Bi2SSe2 (space group R3m), sheet, 1 layer / HSE06+D3 / energy of cleavage 0.2 J m⁻²
Bi$_2$GaSbTe$_6$ (space group Pm), isolated sheet, 1 layer / r2SCAN+rVV10 / energy of cleavage 0.3 J m⁻²
Ta2TiPt2Se10 (space group Cm), sheet, 1 layer / rVV10 / energy of cleavage 0.5 J m⁻²
PbMn2I6 (space group C2/m), sheet, 1 layer / rVV10 / energy of cleavage 0.3 J m⁻²
PtSSe$_3$Zr (space group Pm), isolated sheet, 2 layers / r2SCAN+D3(BJ)-ATM / energy of cleavage 0.3 J m⁻²
CdCl2-type anhydrous magnesium chloride, isolated sheet, 1 layer / PBEsol+D3 / energy of cleavage 0.2 J m⁻²
BiCO$_3$ (space group R-3m), isolated sheet, 2 layers / HSE06+D3 / energy of cleavage 0.3 J m⁻²
Pt$_2$S$_3$Se (space group Cm), isolated sheet, 1 layer / r2SCAN+D3(BJ) / energy of cleavage 0.4 J m⁻²